Simulation summary

Task: estimate the SevenNet-0 (machine-learned potential) result for MoPdTe<sub>4</sub> (P2<sub>1</sub>/c).
Answer: unit cell volume 298.6 Å³ and number of atoms in the cell 12

Task: estimate the r2SCAN+rVV10 result for Ta<sub>2</sub>RhSe<sub>6</sub> (C2/m).
Answer: conventional cell volume 401.8 Å³ and number of formula units Z 2

Q: What does r²SCAN give for Nb4CuTe8 (F-43m)?
A: The volume of the unit cell is 1385 Å³ and the number of atoms in the cell is 52.

Task: estimate the r2SCAN+rVV10 result for SmPdGa3 (I-4m2).
Answer: conventional cell volume 184.1 Å³, number of atoms in the cell 10 and volume per atom 18.41 Å³

Task: estimate the r²SCAN result for C15b Laves phase MgCu<sub>4</sub>Sn.
Answer: unit cell volume 341.3 Å³, number of atoms in the cell 24 and volume per atom 14.22 Å³

Task: estimate the PBE result for KLaZr<sub>2</sub>O<sub>6</sub> (Pmma).
Answer: volume of the conventional unit cell 284.3 Å³, number of atoms in the cell 20 and volume per atom 14.21 Å³

Q: What does PBE give for B2 YRh (Pm-3m)?
A: The cell volume V (Z = 1) is 40.48 Å³ and the volume per atom is 20.24 Å³.

Q: What does PBEsol give for VNiGa (P63/mmc)?
A: The unit-cell volume (Z = 2) is 74.22 Å³.

Q: What does LDA give for GeSb<sub>2</sub>Se<sub>2</sub>Te<sub>2</sub> (R3m)?
A: The conventional cell volume (hexagonal axes, 21 atoms) is 574.6 Å³ and the volume per atom is 27.36 Å³.

Q: What does r²SCAN give for BaCa<sub>2</sub>LaIr (P4/mmm)?
A: The cell volume V is 202.2 Å³, the number of atoms in the cell is 5 and the volume per atom is 40.45 Å³.

Task: estimate the r²SCAN result for NiSn (P6<sub>3</sub>/mmc).
Answer: volume of the unit cell 68.00 Å³ and number of formula units Z 2

Task: estimate the SevenNet-l3i5 (machine-learned potential) result for Zr<sub>4</sub>C<sub>2</sub>SO (C2/m).
Answer: cell volume V (Z = 2) 229.2 Å³